NaAcS2 [I41/amd] by r2SCAN+rVV10 → computed SOC-corrected minimum direct gap 2.98 eV